Simulation summary

Q: What does PBEsol+DMFT give for Co2PdPt5 in I4/mmm?
A: The largest local d moment surviving at long times in the paramagnet is 1.743 μ_B, the largest instantaneous d-shell moment m_inst is 1.970 μ_B and the ratio of the quasiparticle effective mass to the band mass is 3.749.

Task: estimate the PBEsol+DMFT result for WRh2Cu in Pmmm, No. 47.
Answer: largest local d moment surviving at long times in the paramagnet 0.037 μ_B, largest instantaneous d-shell moment m_inst 1.243 μ_B and ratio of the quasiparticle effective mass to the band mass 1.065

Q: What does PBEsol+DMFT give for TiMnTe4 in P-3m1, No. 164 (at 1 GPa)?
A: The largest local d moment surviving at long times in the paramagnet is 3.034 μ_B and the largest instantaneous d-shell moment m_inst is 3.278 μ_B.

Q: What does PBEsol+DMFT give for Mg3TiRh4 in P4/mmm, No. 123 (+2.4% uniaxial strain along [001])?
A: The largest local d moment surviving at long times in the paramagnet is 0.088 μ_B, the largest instantaneous d-shell moment m_inst is 1.542 μ_B and the ratio of the quasiparticle effective mass to the band mass is 1.113.

Q: What does PBEsol+DMFT give for corundum-type V2O3 in R-3c?
A: The largest local d moment surviving at long times in the paramagnet is 1.640 μ_B, the largest instantaneous d-shell moment m_inst is 2.066 μ_B and the ratio of the quasiparticle effective mass to the band mass is 4.984.

Q: What does PBEsol+DMFT give for FeCo2Ga in Fm-3m, No. 225 (+1.6% biaxial strain in the (001) plane)?
A: The largest local d moment surviving at long times in the paramagnet is 2.591 μ_B and the largest instantaneous d-shell moment m_inst is 2.794 μ_B.

Task: estimate the PBEsol+DMFT result for RhIn2 in P4/mmm, No. 123.
Answer: largest local d moment surviving at long times in the paramagnet 0.052 μ_B, largest instantaneous d-shell moment m_inst 1.135 μ_B and ratio of the quasiparticle effective mass to the band mass 1.061

Q: What does PBEsol+DMFT give for K2FeRuO6 in R3m, No. 160 (-0.5% uniaxial strain along [0001])?
A: The largest local d moment surviving at long times in the paramagnet is 1.629 μ_B and the largest instantaneous d-shell moment m_inst is 2.248 μ_B.

Q: What does PBEsol+DMFT give for Bi substituting for Sb in MnSb2O6 in P-31m (16.7% Bi)?
A: The largest local d moment surviving at long times in the paramagnet is 4.878 μ_B and the largest instantaneous d-shell moment m_inst is 4.890 μ_B.

Task: estimate the PBEsol+DMFT result for stannite copper manganese tin selenide in I-42m, No. 121.
Answer: largest local d moment surviving at long times in the paramagnet 4.478 μ_B and largest instantaneous d-shell moment m_inst 4.523 μ_B

Q: What does PBEsol+DMFT give for Fe2Au5Si in Pbam, No. 55 (remark: not the ground state)?
A: The largest local d moment surviving at long times in the paramagnet is 2.797 μ_B and the largest instantaneous d-shell moment m_inst is 2.885 μ_B.

Task: estimate the PBEsol+DMFT result for the (100) surface of Ni6SnSe2 in I4mm (3.6 Å film).
Answer: largest local d moment surviving at long times in the paramagnet 0.515 μ_B, largest instantaneous d-shell moment m_inst 1.034 μ_B and ratio of the quasiparticle effective mass to the band mass 2.116

Task: estimate the PBEsol+DMFT result for Ti6Al2O in P-3m1, No. 164.
Answer: largest local d moment surviving at long times in the paramagnet 0.224 μ_B, largest instantaneous d-shell moment m_inst 1.649 μ_B and ratio of the quasiparticle effective mass to the band mass 1.286

Q: What does PBEsol+DMFT give for a neutral Pt-site vacancy (v_Pt) (site 1 of 4) in V2Pt9Au in P4/mmm, No. 123 (24-atom cell)?
A: The largest local d moment surviving at long times in the paramagnet is 0.607 μ_B and the largest instantaneous d-shell moment m_inst is 1.940 μ_B.

Task: estimate the PBEsol+DMFT result for divanadium pentoxide in P-1, No. 2 (-1% uniaxial strain along [100]).
Answer: largest local d moment surviving at long times in the paramagnet 0.013 μ_B and largest instantaneous d-shell moment m_inst 1.471 μ_B

Task: estimate the PBEsol+DMFT result for Au substituting for Mn in MnAl in Pm-3m (1 in 16).
Answer: largest local d moment surviving at long times in the paramagnet 2.770 μ_B and largest instantaneous d-shell moment m_inst 3.092 μ_B

Q: What does PBEsol+DMFT give for Fe2RuZn3 in P4/mmm, No. 123?
A: The largest local d moment surviving at long times in the paramagnet is 2.027 μ_B and the largest instantaneous d-shell moment m_inst is 2.379 μ_B.

Task: estimate the PBEsol+DMFT result for Sr2RuAlSe6 in Fm-3m, No. 225.
Answer: largest local d moment surviving at long times in the paramagnet 0.558 μ_B, largest instantaneous d-shell moment m_inst 1.519 μ_B and ratio of the quasiparticle effective mass to the band mass 1.200

Q: What does PBEsol+DMFT give for palladium monoselenide in R-3m, No. 166?
A: The largest local d moment surviving at long times in the paramagnet is 0.010 μ_B, the largest instantaneous d-shell moment m_inst is 0.863 μ_B and the ratio of the quasiparticle effective mass to the band mass is 1.038.

Q: What does PBEsol+DMFT give for V3S2 in I4/mmm (at 3 GPa)?
A: The largest local d moment surviving at long times in the paramagnet is 0.174 μ_B, the largest instantaneous d-shell moment m_inst is 1.837 μ_B and the ratio of the quasiparticle effective mass to the band mass is 1.260.

Task: estimate the PBEsol+DMFT result for MoAg in Pmma, No. 51.
Answer: largest local d moment surviving at long times in the paramagnet 0.163 μ_B, largest instantaneous d-shell moment m_inst 1.806 μ_B and ratio of the quasiparticle effective mass to the band mass 1.158

Q: What does PBEsol+DMFT give for a neutral Fe-site vacancy (v_Fe) in ScVFe4 in F-43m, No. 216 (24-atom cell)?
A: The largest local d moment surviving at long times in the paramagnet is 1.117 μ_B and the largest instantaneous d-shell moment m_inst is 2.275 μ_B.

Q: What does PBEsol+DMFT give for TaTiNb4Ge4 in P4/m, No. 83 (+1.5% biaxial strain in the (110) plane)?
A: The largest local d moment surviving at long times in the paramagnet is 0.153 μ_B, the largest instantaneous d-shell moment m_inst is 1.725 μ_B and the ratio of the quasiparticle effective mass to the band mass is 1.107.

Q: What does PBEsol+DMFT give for Mo3Se4 in R-3m, No. 166 (on the lattice of Bi3Se4)?
A: The largest local d moment surviving at long times in the paramagnet is 0.396 μ_B, the largest instantaneous d-shell moment m_inst is 1.794 μ_B and the ratio of the quasiparticle effective mass to the band mass is 1.236.